First-principles data

crystal; space group; theory; result
orthorhombic InSn4Sr; Immm, No. 71; r²SCAN; unit cell volume (12 atoms) 354.1 Å³
monoclinic CdHg3Rb3; C2/m, No. 12; r²SCAN; "unit cell volume 1102 Å³; number of formula units Z 4; volume per atom 39.37 Å³"
rhombohedral ordered Rb0.25Na0.75BeCl3; R32, No. 155; r2SCAN+rVV10; unit cell volume (hexagonal axes, 60 atoms) 1569 Å³
hexagonal ordered Ta0.4Nb0.6N; P-6m2, No. 187; GGA-PBEsol; unit cell volume (10 atoms) 106.5 Å³